| formula | space group | method | result |
|---|---|---|---|
| CrMoNi₂ | P4/mmm, No. 123 | r²SCAN + spin-orbit coupling | MAE 0.19 meV per magnetic atom; hardness parameter κ 2.38; upper limit of the energy product 28 kJ/m³; spin part of the magnetisation 0.38 T |
| GaGeNi₆ | P4/mmm, No. 123 | r²SCAN + spin-orbit coupling | MAE 0.00 meV per magnetic atom; spin part of the magnetisation 0.17 T |
| Ni₂Rh | Immm, No. 71 | r²SCAN + spin-orbit coupling | MAE 0.059 meV per magnetic atom; magnetocrystalline anisotropy field μ₀H_A 2.3 T; hardness parameter κ 1.15; upper limit of the energy product 149 kJ/m³; spin part of the magnetisation 0.87 T |
| K2MnS2 | Ibam | r²SCAN + spin-orbit coupling | MAE 0.0040 meV per magnetic atom |